Calculated properties

r2SCAN meta-GGA run on BaIrZn4 (Cmcm) finished: density = 8.34 g/cm³, energy above competing phases = -34 meV/atom, cohesive energy = 2.78 eV/atom, states at Fermi level = 0.43 per eV per atom
r2SCAN+U run on CsRbNi2F6 (Fm-3m) finished: density = 5.27 g/cm³, energy above competing phases = 34 meV/atom
vdW-DF-cx run on GaS (gallium(II) sulfide) (R-3m) finished: density = 3.91 g/cm³, energy above competing phases = 6 meV/atom [observed: GaS (hexagonal, P63/mmc): density = 3.75 g/cm³]
r2SCAN+U run on K2WReO6 (Fm-3m) finished: density = 7.52 g/cm³, energy above competing phases = 39 meV/atom, states at Fermi level = 0.09 per eV per atom
r2SCAN meta-GGA run on Yb2AlGe2 (P4/mbm) finished: density = 8.21 g/cm³, energy above competing phases = 0 meV/atom, cohesive energy = 3.79 eV/atom, states at Fermi level = 0.86 per eV per atom
r2SCAN meta-GGA run on LaAu2Al2 (P4/nmm) finished: density = 9.37 g/cm³, energy above competing phases = -43 meV/atom, cohesive energy = 4.42 eV/atom, states at Fermi level = 0.54 per eV per atom
r2SCAN meta-GGA run on Mn3O(CN2)2 (R-3m) finished: density = 3.91 g/cm³, energy above competing phases = 26 meV/atom, cohesive energy = 5.31 eV/atom
r2SCAN+rVV10 run on Ba2SiP4 (I-42d) finished: density = 3.93 g/cm³, energy above competing phases = -24 meV/atom, cohesive energy = 4.32 eV/atom
r2SCAN meta-GGA run on Y2O2BrCl (P4mm) finished: density = 4.61 g/cm³, energy above competing phases = 17 meV/atom, cohesive energy = 6.08 eV/atom
r2SCAN+rVV10 run on CaTaO2N (calcium tantalum oxynitride) (Cc) finished: density = 7.23 g/cm³, energy above competing phases = 9 meV/atom, cohesive energy = 6.93 eV/atom
r2SCAN meta-GGA run on NdRh3P (P4mm) finished: density = 9.45 g/cm³, energy above competing phases = -40 meV/atom, states at Fermi level = 0.52 per eV per atom
r2SCAN+D4 run on hexagonal GST-225 (P-3m1) finished: density = 6.31 g/cm³, energy above competing phases = 13 meV/atom [observed: density = 6.441 g/cm³ (trigonal, X-ray density)]
r2SCAN meta-GGA run on V2H (divanadium hydride) (C222) finished: density = 5.88 g/cm³, cohesive energy = 4.08 eV/atom, states at Fermi level = 0.67 per eV per atom
DFT (PBEsol) run on NaIn2 (Cmcm) finished: density = 5.51 g/cm³, states at Fermi level = 0.23 per eV per atom
r2SCAN+rVV10 run on CuHg2InTe4 (I-42m) finished: density = 7.03 g/cm³, cohesive energy = 2.53 eV/atom, states at Fermi level = 0.002 per eV per atom
r2SCAN+rVV10 run on L1₁-ordered PtCu finished: density = 15.96 g/cm³, energy above competing phases = -23 meV/atom, cohesive energy = 5.30 eV/atom, states at Fermi level = 0.38 per eV per atom [observed: PtCu (rhombohedral mineral, R-3m): density = 15.63 g/cm³ (calculated from X-ray cell)]
r2SCAN+rVV10 run on SrO2 (strontium peroxide) (I4/mmm) finished: density = 4.83 g/cm³, energy above competing phases = -112 meV/atom, cohesive energy = 4.71 eV/atom [observed: density = 4.78 g/cm³ (tetragonal, 298 K)]
r2SCAN+rVV10 run on BaRu2P2 (I4/mmm) finished: density = 6.79 g/cm³, cohesive energy = 5.62 eV/atom, states at Fermi level = 0.32 per eV per atom
r2SCAN meta-GGA run on Ra5Sc4O11 (Pc), no spin finished: density = 6.96 g/cm³, cohesive energy = 5.96 eV/atom
DFT (PBE) run on NbRu3Sn2 (P-3m1) finished: density = 10.58 g/cm³, energy above competing phases = 40 meV/atom, cohesive energy = 5.74 eV/atom, states at Fermi level = 1.16 per eV per atom
DFT (PBE) run on BaCuBi (P63/mmc) finished: density = 7.21 g/cm³, energy above competing phases = 33 meV/atom, cohesive energy = 3.21 eV/atom, states at Fermi level = 0.06 per eV per atom
r2SCAN+U run on RbVF4 (P4/mbm) finished: density = 3.81 g/cm³
r2SCAN meta-GGA run on Mo2NiOsP2 (P-62m) finished: density = 10.70 g/cm³, energy above competing phases = 63 meV/atom, cohesive energy = 5.60 eV/atom, states at Fermi level = 0.65 per eV per atom
r2SCAN+U run on BaFeO3 (Cm) finished: density = 5.97 g/cm³, energy above competing phases = 11 meV/atom [observed: BaFeO3 (perovskite type): density = 6.303 g/cm³ (X-ray cell volume)]
r2SCAN meta-GGA run on BiScO4 (Cmmm) finished: density = 6.83 g/cm³, energy above competing phases = 22 meV/atom, cohesive energy = 5.08 eV/atom
r2SCAN meta-GGA run on CaAuGa (Pnma) finished: density = 8.01 g/cm³, energy above competing phases = 7 meV/atom, cohesive energy = 3.55 eV/atom, states at Fermi level = 0.41 per eV per atom
r2SCAN meta-GGA run on Ag3Sb (I4/mmm) finished: density = 9.55 g/cm³, energy above competing phases = 47 meV/atom, cohesive energy = 2.74 eV/atom, states at Fermi level = 0.24 per eV per atom [observed: Ag3Sb (dyscrasite, Pmm2): density = 9.74 g/cm³]
r2SCAN+rVV10 run on NaIrS2 (R-3m) finished: density = 6.66 g/cm³, energy above competing phases = 15 meV/atom, cohesive energy = 4.55 eV/atom
r2SCAN meta-GGA run on Ti2Ni2In (P4/mbm) finished: density = 7.39 g/cm³, energy above competing phases = 5 meV/atom, cohesive energy = 4.65 eV/atom, states at Fermi level = 0.53 per eV per atom
DFT (PBEsol) run on MgCu2-type ScAl2 finished: density = 3.08 g/cm³, states at Fermi level = 0.63 per eV per atom [observed: density = 3.017 g/cm³ (X-ray density)]
r2SCAN+rVV10 run on Na2TlAlTe4 (I-42m) finished: density = 5.45 g/cm³, cohesive energy = 2.95 eV/atom
r2SCAN+rVV10 run on CsTlI3 (Pm-3m) finished: density = 5.16 g/cm³, energy above competing phases = 49 meV/atom, cohesive energy = 2.48 eV/atom, states at Fermi level = 0.27 per eV per atom